HfTi2C (hafnium titanium carbide) (space group Cmmm, No. 65) | the bands' velocities (r²SCAN, with PBEsol's spin-orbit correction) | ħω_p (r2SCAN, incl. any SOC correction) 3.78 eV
intermetallic Zr2TiZn3 (space group P4/mmm, No. 123) | r²SCAN | elastic modulus c11 154 GPa | elastic modulus c12 95.9 GPa | elastic modulus c13 101 GPa | elastic modulus c33 156 GPa | elastic modulus c44 85.6 GPa | elastic modulus c66 86.2 GPa
BiCuS (bismuth copper sulfide) (space group P1, No. 1) | r²SCAN with spin–orbit coupling (remark: The undoped crystal's own electrons and holes change the coefficient by 10 μV/K or more up to 10²¹ per cm³ at 300 K, up to 10²¹ at 600 K and up to 10²¹ at 900 K, and the second set's often at heavier doping and lower temperature too. Those values, of which some even have their sign reversed, hang on the overlap, and on giving electrons and holes the same relaxation time. r2SCAN can close a real gap. HSE06 gives these bands no gap) | undoped Seebeck coefficient along the third-best conducting direction at 300 K 37 μV/K | undoped Seebeck coefficient along the third-best conducting direction at 600 K 40 μV/K | undoped Seebeck coefficient along the third-best conducting direction at 900 K 42 μV/K
Zn2(SeO4)(TeO3) (space group P2_1, No. 4) | r²SCAN | in-plane effective electron mass m*e,∥ 1.5 m₀ | electron effective mass mn* (density of states) 1.4 m₀ | electron effective density of states (Nc) at 300 K 4e+19 per cm³ | ΔE to next CB 0.55 eV | effective hole mass 9.0 m₀ | in-plane hole effective mass 10 m₀
intermetallic Cu3Ga7 (space group Im-3m, No. 229) | r²SCAN (remark: metallic, and in good metals electrons carry most of the heat) | K/G 3.23 | vl 4.14 km/s | transverse sound velocity 1.94 km/s | mean sound velocity vm 2.18 km/s | Debye temperature TD 259 K | glass limit of κ_lat 0.71 W/(m·K)
intermetallic LaTaNbIr2 (space group F222, No. 22) | LDA | density of electronic states g(E) within roughly 0.4 eV on either side of the Fermi level 0.657 states/eV per atom
Ba2YInS5 (barium yttrium indium sulfide) (space group Cmc2_1, No. 36) | r²SCAN+rVV10 shifted to the HSE06 gap | calculated absorption onset relative to the band gap 0.12 eV | threshold energy for direct absorption of 10 per micrometer 3.91 eV | α_direct at λ = 589 nm 0.00 per μm | photovoltaic efficiency limit of a 0.5 μm film from direct optical transitions 6.6 %
ordered inverse spinel MgGa2O4 (space group P4_122, No. 91), Al replacing Mg, in the growth that favours it most | r²SCAN with HSE06 band edges (remark: further charges may be stable) | ΔEf(q = +1) with the Fermi energy at the VBM -3.71 eV | ΔEf(q = 0) with the Fermi energy at the VBM 1.00 eV
NaF (100)/BaS (100) stack, lattice match 2 | r²SCAN+rVV10 | work of interfacial separation 0.361 J/m^2 | shortest nearest-neighbor distance across the interface 2.80 angstrom | interface dipole -0.492 eV
BaEuAl4O8 (barium europium aluminum oxide) (space group Imm2, No. 44) | r²SCAN | net magnetization 0.5 μB per atom
Ba3LaNb2O9 (space group P-3m1) | r²SCAN | shortest Nb–O distance 1.96 angstrom | shortest La–O distance 2.36 angstrom | shortest Ba–O distance 2.89 angstrom
LuAlB2O6 (space group R-3, No. 148) | HSEsol | calculated electronic band gap 7.6 eV